| Crystal | Space group | Method | N_3d(EF) of Sc in states/(eV·Sc atom) | N_3d(EF) of Ni in states/(eV·Ni atom) | N_4s(EF) of Ge in states/(eV·Ge atom) | N_4p(EF) of Ge in states/(eV·Ge atom) | N_3p(EF) of Si in states/(eV·Si atom) |
|---|---|---|---|---|---|---|---|
| tetragonal ScNi2Ge2Si | I4/mmm | r2SCAN | 0.72 | 0.48 | 0.039 | 0.19 | 0.41 |